DFT results

1. Cd2Hg2ZnSe3S2 (Cm): HSE06 cell volume V 529.8 Å³, number of formula units Z 2, volume per atom 26.49 Å³
2. BaCuO2 (C2/m): r²SCAN+U cell volume V 176.0 Å³, number of atoms in the cell 8, volume per atom 22.00 Å³